Formula & Symmetry & Method & Result \\
\hline
Sc2CN & P4/mmm & PBE & cell volume 48.53 Å³; number of atoms in the cell 4; volume per atom 12.13 Å³ \\
KTa8C8 & I4/mmm & revTPSS & volume of the unit cell 425.3 Å³; number of atoms in the cell 34; volume per atom 12.51 Å³ \\
rutile GeO2 & P42/mnm & PBEsol & volume of the conventional unit cell 58.08 Å³; number of atoms in the cell 6 \\
trigonal Li2CaTe2 & P-3m1, #164 & r2SCANh & cell volume V 133.6 Å³; number of atoms in the cell 5; volume per atom 26.72 Å³ \\
rhombohedral KErTe2 & R-3m, #166 & r2SCAN+rVV10 & cell volume (hexagonal axes) 413.8 Å³; number of formula units Z 3; volume per atom 34.48 Å³ \\
Si2GeSn & Pmm2 & r²SCAN & cell volume 96.31 Å³; number of formula units Z 1 \\
CdSb2 & Pna21 & AM05 & unit cell volume (Z = 4) 425.9 Å³ \\
trigonal Li2Mg5Ge3 & P3m1, #156 & r²SCAN & cell volume 194.9 Å³; number of atoms in the cell 10; volume per atom 19.49 Å³ \\